Calculated properties

Task: estimate the r2SCAN with HSE06 band edges result for Mg on the Sc site (Mg_{Sc}) in Sc3GaO6 (R-3) (remark: further charges may be stable).
Answer: unpaired electrons (charge +2) 1, unpaired electrons (charge 0) 1 and unpaired electrons (charge -1) 0.00

Task: estimate the r2SCAN with HSE06 band edges result for N on Al's site in GaAl3N4 (Pmn21) (site 2a at 0 0.83 0.5).
Answer: unpaired electrons (charge -4) 0.00

Q: What does r2SCAN with HSE06 band edges give for Cl on the O site (Cl_{O}) in In6WO12 (R-3) (site 18f at 0.02 0.18 0.88) (remark: further charges may be stable)?
A: The unpaired electrons (charge +1) is 0.00 and the unpaired electrons (charge 0) is 1.

Q: What does r2SCAN+rVV10 with HSE06 band edges give for Se on the Cd site (Se_{Cd}) in CdSe (P63mc) (site 2a at 0 0 0) (remark: further charges may be stable)?
A: The unpaired electrons (charge +2) is 0.00, the unpaired electrons (charge +1) is 1, the unpaired electrons (charge 0) is 0.00 and the unpaired electrons (charge -2) is 0.00.

Task: estimate the r2SCAN with HSE06 band edges result for La on the vanadium site (La_{V}) in LaV3O9 (P21/m) (site 2e at 0.74 0.25 0.35).
Answer: unpaired electrons (charge 0) 0.00, unpaired electrons (charge -1) 1 and unpaired electrons (charge -2) 0.00

Task: estimate the r2SCAN with HSE06 band edges result for Nb on the Hf site (Nb_{Hf}) in Cs2HfF6 (P-3m1).
Answer: unpaired electrons (charge +1) 0.00, unpaired electrons (charge 0) 1, unpaired electrons (charge -1) 2 and unpaired electrons (charge -2) 3

Q: What does r2SCAN with HSE06 band edges give for interstitial K (K_{i}) in KTP-type KSnO(PO4) (remark: further charges may be stable)?
A: The unpaired electrons (charge +1) is 0.00 and the unpaired electrons (charge 0) is 1.

Task: estimate the r2SCAN with HSE06 band edges result for Li on the Sr site (Li_{Sr}) in monoclinic double perovskite Sr2CaMoO6.
Answer: unpaired electrons (charge +1) 0.00, unpaired electrons (charge 0) 1 and unpaired electrons (charge -1) 0.00

Task: estimate the r2SCAN with HSE06 band edges result for Ce on Sr's site in tetragonal SrTiO3 (I4/mcm) (remark: further charges may be stable; By its imaginary polar vibration the perfect crystal would distort at 0 K, and these numbers are for the undistorted form).
Answer: unpaired electrons (charge +2) 0.00 and unpaired electrons (charge +1) 1

Q: What does r2SCAN with HSE06 band edges give for Li on the Sr site (Li_{Sr}) in ordered Sr0.2Ca0.8O (C2/m) (remark: further charges may be stable)?
A: The unpaired electrons (charge 0) is 1 and the unpaired electrons (charge -1) is 0.00.

Task: estimate the r2SCAN with HSE06 band edges result for Co on the Al site (Co_{Al}) in BaAl4O7 (Pmn21) (site 4b at 0.25 0.18 0.47).
Answer: unpaired electrons (charge +1) 5, unpaired electrons (charge 0) 4, unpaired electrons (charge -1) 3 and unpaired electrons (charge -2) 2

Q: What does r2SCAN+rVV10 with HSE06 band edges give for B on the As site (B_{As}) in K3BAs2 (C2/c)?
A: The unpaired electrons (charge 0) is 2 and the unpaired electrons (charge -1) is 1.

Q: What does r2SCAN with HSE06 band edges give for a vanadium vacancy (Vac_{V}) in LaVO4 (P21/c)?
A: The unpaired electrons (charge -5) is 0.00.

Task: estimate the r2SCAN with HSE06 band edges result for a Te vacancy (V_{Te}) in BaGeTeO6 (P312) (remark: further charges may be stable).
Answer: unpaired electrons (charge +3) 1, unpaired electrons (charge +2) 0.00, unpaired electrons (charge +1) 1, unpaired electrons (charge 0) 0.00, unpaired electrons (charge -1) 1 and unpaired electrons (charge -2) 0.00

Q: What does r2SCAN with HSE06 band edges give for an O vacancy (V_{O}) in Sr2GaTaO6 (I4/m) (site 4e at 0 0 0.25) (remark: further charges may be stable)?
A: The unpaired electrons (charge +2) is 0.00, the unpaired electrons (charge 0) is 0.00, the unpaired electrons (charge -1) is 1 and the unpaired electrons (charge -2) is 2.

Q: What does r2SCAN+rVV10 with HSE06 band edges give for O on the Bi site (O_{Bi}) in Sm3Au3Bi4 (I-43d) (remark: further charges may be stable)?
A: The unpaired electrons (charge +1) is 0.00, the unpaired electrons (charge -1) is 0.00, the unpaired electrons (charge -2) is 1 and the unpaired electrons (charge -3) is 0.00.